First-principles data

Within r2SCAN, CaLaPt2 (space group Amm2) is found to have a phonon energy below which half of the resistivity at 77 K lies of 9.2 meV.
Within PBEsol with spin–orbit coupling, ZrW2 (space group Fd-3m) is found to have a phonon energy below which half of the resistivity at 77 K lies of 17 meV.
Ca2Rh2Al (space group Immm) was studied in r2SCAN, where its phonon energy below which half of the resistivity at 77 K lies equals 10 meV.
Nb7B4C4 (space group Immm) was studied in r2SCAN, where its phonon energy below which half of the resistivity at 77 K lies equals 19 meV.
Within PBEsol with spin–orbit coupling, TiP-type hafnium phosphide is found to have a phonon energy below which half of the resistivity at 77 K lies of 14 meV.
Within r2SCAN, YZn3Si (space group I4mm) is found to have a phonon energy below which half of the resistivity at 77 K lies of 13 meV.
Within r2SCAN, YNiIn (space group P-62m) is found to have a phonon energy below which half of the resistivity at 77 K lies of 13 meV.
fluorite-type PtIn2 was studied in PBEsol with spin–orbit coupling, where its phonon energy below which half of the resistivity at 77 K lies equals 9.6 meV.
Within PBEsol with spin–orbit coupling, BaPtP (space group P2_13) is found to have a phonon energy below which half of the resistivity at 77 K lies of 11 meV.
Within r2SCAN, Y3Zn11 (space group Immm) is found to have a phonon energy below which half of the resistivity at 77 K lies of 11 meV.
Within r2SCAN, Sc3As2Se (space group Immm) is found to have a phonon energy below which half of the resistivity at 77 K lies of 23 meV.
Within r2SCAN, Ti3CuO (space group Cmcm) is found to have a phonon energy below which half of the resistivity at 77 K lies of 9.3 meV.
Within r2SCAN, Ni2GeSi (space group Pmn2_1) is found to have a phonon energy below which half of the resistivity at 77 K lies of 15 meV.
Sc3Si5 (space group P-62m) was studied in r2SCAN, where its phonon energy below which half of the resistivity at 77 K lies equals 18 meV.
Sr2MgAu4Al3 (space group P-4m2) was studied in r2SCAN, where its phonon energy below which half of the resistivity at 77 K lies equals 5.7 meV.
Sc2In2N (space group R-3m) was studied in r2SCAN, where its phonon energy below which half of the resistivity at 77 K lies equals 9.1 meV.
CaRh2 (space group Fd-3m) was studied in r2SCAN, where its phonon energy below which half of the resistivity at 77 K lies equals 10 meV.
Within r2SCAN, Rh3Zn2Sn (space group P-3m1) is found to have a phonon energy below which half of the resistivity at 77 K lies of 14 meV.
CrB-type strontium monosilicide (space group Cmcm) was studied in r2SCAN, where its phonon energy below which half of the resistivity at 77 K lies equals 16 meV.
ZrMo2 Laves phase was studied in r2SCAN, where its phonon energy below which half of the resistivity at 77 K lies equals 19 meV.
Within r2SCAN, HfZrC2 (space group R-3m) is found to have a phonon energy below which half of the resistivity at 77 K lies of 18 meV.
Sb2Te (space group Cmcm) was studied in PBEsol with spin–orbit coupling, where its phonon energy below which half of the resistivity at 77 K lies equals 9.5 meV.